Calculated properties

[r2SCAN, harmonic] cubic BaSnO3 [Pm-3m]: high-to-low edge ratio of the lowest-lying vibrational band gap at the r2SCAN level (1 if no gap opens) = 1.12, DFT-r2SCAN zero point energy = 54.2 meV per atom, vibrational contribution to the entropy at 298 K using the r²SCAN functional = 120.0 J/(mol K), wavenumber of the octahedral tilting mode at the r2SCAN level (negative when imaginary) = 77 cm^-1
[r2SCAN, harmonic] K2Na2ZnP2 [R-3m]: high-to-low edge ratio of the lowest-lying vibrational band gap at the r2SCAN level (1 if no gap opens) = 1.66, DFT-r2SCAN zero point energy = 26.7 meV per atom, vibrational contribution to the entropy at 298 K using the r²SCAN functional = 280.0 J/(mol K)
[r2SCAN, harmonic] BiAl53N54 [R3]: high-to-low edge ratio of the lowest-lying vibrational band gap at the r2SCAN level (1 if no gap opens) = 1.02, DFT-r2SCAN zero point energy = 97.2 meV per atom, vibrational contribution to the entropy at 298 K using the r²SCAN functional = 1123 J/(mol K)
[r2SCAN, harmonic] Ca2InN [Cmcm], element: In: high-to-low edge ratio of the lowest-lying vibrational band gap at the r2SCAN level (1 if no gap opens) = 1, DFT-r2SCAN zero point energy = 39.3 meV per atom, vibrational contribution to the entropy at 298 K using the r²SCAN functional = 124.8 J/(mol K), average vibrational frequency of In (r2SCAN) = 77 cm^-1, r²SCAN average force constant of indium = 51 N/m, 1D u_rms(In) at 0 K (r2SCAN) = 0.0496 angstrom
[r2SCAN+rVV10, harmonic] NbPdTe2 [P2_1/c]: high-to-low edge ratio of the lowest-lying vibrational band gap at the r2SCAN level (1 if no gap opens) = 1.05, DFT-r2SCAN zero point energy = 24.5 meV per atom, vibrational contribution to the entropy at 298 K using the r²SCAN functional = 159.6 J/(mol K)
[r2SCAN, harmonic] RbZr2N3 [P-3m1]: high-to-low edge ratio of the lowest-lying vibrational band gap at the r2SCAN level (1 if no gap opens) = 1, DFT-r2SCAN zero point energy = 59.7 meV per atom, vibrational contribution to the entropy at 298 K using the r²SCAN functional = 130.8 J/(mol K)
[r2SCAN, harmonic] HfNb3C4 [Pm-3m]: high-to-low edge ratio of the lowest-lying vibrational band gap at the r2SCAN level (1 if no gap opens) = 2.05, DFT-r2SCAN zero point energy = 69.2 meV per atom, vibrational contribution to the entropy at 298 K using the r²SCAN functional = 149.6 J/(mol K)
[r2SCAN, harmonic] orthorhombic Nd2S3: high-to-low edge ratio of the lowest-lying vibrational band gap at the r2SCAN level (1 if no gap opens) = 1, DFT-r2SCAN zero point energy = 33.4 meV per atom, vibrational contribution to the entropy at 298 K using the r²SCAN functional = 160.5 J/(mol K); vs experiment: standard entropy = 185.4 J/(mol K) (orthorhombic, 298 K)
[r2SCAN, harmonic] Ti3Mo2Ge3 [P6_3/mcm]: high-to-low edge ratio of the lowest-lying vibrational band gap at the r2SCAN level (1 if no gap opens) = 1.07, DFT-r2SCAN zero point energy = 37.2 meV per atom, vibrational contribution to the entropy at 298 K using the r²SCAN functional = 230.4 J/(mol K)
[r2SCAN+rVV10, harmonic] Bi6TeO12 [R-3]: high-to-low edge ratio of the lowest-lying vibrational band gap at the r2SCAN level (1 if no gap opens) = 1.04, DFT-r2SCAN zero point energy = 51.5 meV per atom, vibrational contribution to the entropy at 298 K using the r²SCAN functional = 505 J/(mol K)
[r2SCAN, harmonic] PbPt6O8 [Pm-3]: high-to-low edge ratio of the lowest-lying vibrational band gap at the r2SCAN level (1 if no gap opens) = 1.77, DFT-r2SCAN zero point energy = 60.4 meV per atom, vibrational contribution to the entropy at 298 K using the r²SCAN functional = 351 J/(mol K)
[r2SCAN, harmonic] DyCu2BS4 [P3121], element: Dy: high-to-low edge ratio of the lowest-lying vibrational band gap at the r2SCAN level (1 if no gap opens) = 1.13, DFT-r2SCAN zero point energy = 49.0 meV per atom, vibrational contribution to the entropy at 298 K using the r²SCAN functional = 226.4 J/(mol K), average vibrational frequency of Dy (r2SCAN) = 75 cm^-1, r²SCAN average force constant of dysprosium = 64 N/m, 1D u_rms(Dy) at 0 K (r2SCAN) = 0.0397 angstrom
[r2SCAN, harmonic] LuAlO3 perovskite: high-to-low edge ratio of the lowest-lying vibrational band gap at the r2SCAN level (1 if no gap opens) = 1.2, DFT-r2SCAN zero point energy = 74.8 meV per atom, vibrational contribution to the entropy at 298 K using the r²SCAN functional = 82.0 J/(mol K)
[r2SCAN, harmonic] AlB3C3 [R-3c]: high-to-low edge ratio of the lowest-lying vibrational band gap at the r2SCAN level (1 if no gap opens) = 1.01, DFT-r2SCAN zero point energy = 129.9 meV per atom, vibrational contribution to the entropy at 298 K using the r²SCAN functional = 59.5 J/(mol K)
[r2SCAN, harmonic] WCo2B4 [Immm]: high-to-low edge ratio of the lowest-lying vibrational band gap at the r2SCAN level (1 if no gap opens) = 1.2, DFT-r2SCAN zero point energy = 81.9 meV per atom, vibrational contribution to the entropy at 298 K using the r²SCAN functional = 105.0 J/(mol K)
[r2SCAN+D4, harmonic] GaGeSe [R-3m]: high-to-low edge ratio of the lowest-lying vibrational band gap at the r2SCAN level (1 if no gap opens) = 1.07, DFT-r2SCAN zero point energy = 32.0 meV per atom, vibrational contribution to the entropy at 298 K using the r²SCAN functional = 103.2 J/(mol K)
[r2SCAN, harmonic] AgSbO3 [F-43m]: high-to-low edge ratio of the lowest-lying vibrational band gap at the r2SCAN level (1 if no gap opens) = 1.24, DFT-r2SCAN zero point energy = 61.5 meV per atom, vibrational contribution to the entropy at 298 K using the r²SCAN functional = 124.0 J/(mol K)
[r2SCAN, harmonic] La2NiPt [Amm2]: high-to-low edge ratio of the lowest-lying vibrational band gap at the r2SCAN level (1 if no gap opens) = 1, DFT-r2SCAN zero point energy = 15.8 meV per atom, vibrational contribution to the entropy at 298 K using the r²SCAN functional = 196.8 J/(mol K)
[r2SCAN, harmonic] Lu3MgZrN5 [Cm], element: Mg: high-to-low edge ratio of the lowest-lying vibrational band gap at the r2SCAN level (1 if no gap opens) = 1, DFT-r2SCAN zero point energy = 59.2 meV per atom, vibrational contribution to the entropy at 298 K using the r²SCAN functional = 213 J/(mol K), average vibrational frequency of Mg (r2SCAN) = 255 cm^-1, r²SCAN average force constant of magnesium = 101 N/m, 1D u_rms(Mg) at 0 K (r2SCAN) = 0.0543 angstrom
[harmonic phonons (r2SCAN, with PBEsol+U's Born charges)] Sc6IrO12 [R-3]: high-to-low edge ratio of the lowest-lying vibrational band gap at the r2SCAN level (1 if no gap opens) = 1.01, DFT-r2SCAN zero point energy = 69.5 meV per atom, vibrational contribution to the entropy at 298 K using the r²SCAN functional = 325 J/(mol K), harmonic heat capacity at 298 K by r2SCAN = 357 J/(mol K)
[harmonic phonons (r2SCAN, with PBEsol+U's Born charges)] Gd7HfV7SiO32 [I222]: high-to-low edge ratio of the lowest-lying vibrational band gap at the r2SCAN level (1 if no gap opens) = 1.1, DFT-r2SCAN zero point energy = 72.1 meV per atom, vibrational contribution to the entropy at 298 K using the r²SCAN functional = 960 J/(mol K), harmonic heat capacity at 298 K by r2SCAN = 883 J/(mol K)
[r2SCAN, harmonic] ZnWO4 [P2/c]: high-to-low edge ratio of the lowest-lying vibrational band gap at the r2SCAN level (1 if no gap opens) = 1, DFT-r2SCAN zero point energy = 70.3 meV per atom, vibrational contribution to the entropy at 298 K using the r²SCAN functional = 117.0 J/(mol K); vs experiment: standard entropy = 130.1 J/(mol K) (monoclinic, 298 K)
[r2SCAN+rVV10, harmonic] CuBe2GaTe4 [I-42m]: high-to-low edge ratio of the lowest-lying vibrational band gap at the r2SCAN level (1 if no gap opens) = 1.06, DFT-r2SCAN zero point energy = 37.8 meV per atom, vibrational contribution to the entropy at 298 K using the r²SCAN functional = 263.2 J/(mol K)
[r2SCAN, harmonic] ordered In0.5Ga0.5N [Pna2_1]: high-to-low edge ratio of the lowest-lying vibrational band gap at the r2SCAN level (1 if no gap opens) = 1.64, DFT-r2SCAN zero point energy = 69.7 meV per atom, vibrational contribution to the entropy at 298 K using the r²SCAN functional = 38.4 J/(mol K)